When InSn2Se3 [I4/mmm] is calculated with r2SCAN+rVV10, the optical absorption per unit volume of a small spherical particle in water between 400 and 700 nm is 10 μm²/μm³ and the optical absorption per unit volume of a small spherical particle in water between 700 and 1350 nm is 3.9 μm²/μm³.
When Zr$_2$CAs [P6$_3$/mmc] is calculated with r2SCAN, the optical absorption per unit volume of a small spherical particle in water between 400 and 700 nm is 12 μm²/μm³ and the optical absorption per unit volume of a small spherical particle in water between 700 and 1350 nm is 7.8 μm²/μm³.
We ran r2SCAN on SrCaLa$_2$Ir [P4/mmm] and found that its optical absorption per unit volume of a small spherical particle in water between 400 and 700 nm is 27 μm²/μm³ and its optical absorption per unit volume of a small spherical particle in water between 700 and 1350 nm is 6.9 μm²/μm³.
When La$_3$Pd$_4$In$_2$ [C2/m] is calculated with r2SCAN, the optical absorption per unit volume of a small spherical particle in water between 400 and 700 nm is 22 μm²/μm³ and the optical absorption per unit volume of a small spherical particle in water between 700 and 1350 nm is 6.3 μm²/μm³.
We ran r2SCAN on MgAg$_3$Al$_3$ [R-3] and found that its optical absorption per unit volume of a small spherical particle in water between 400 and 700 nm is 11 μm²/μm³ and its optical absorption per unit volume of a small spherical particle in water between 700 and 1350 nm is 8.6 μm²/μm³.
We ran r2SCAN on Pt$_2$AuAl$_4$ [C2/m] and found that its optical absorption per unit volume of a small spherical particle in water between 400 and 700 nm is 21 μm²/μm³ and its optical absorption per unit volume of a small spherical particle in water between 700 and 1350 nm is 5.3 μm²/μm³.
When BaMnAsO$_6$ [P312] is calculated with r2SCAN+U, the optical absorption per unit volume of a small spherical particle in water between 400 and 700 nm is 2.6 μm²/μm³ and the optical absorption per unit volume of a small spherical particle in water between 700 and 1350 nm is 11 μm²/μm³.
We ran r2SCAN on TaNb$_5$Sb$_2$ [P-4m2] and found that its optical absorption per unit volume of a small spherical particle in water between 400 and 700 nm is 9.9 μm²/μm³ and its optical absorption per unit volume of a small spherical particle in water between 700 and 1350 nm is 3.7 μm²/μm³.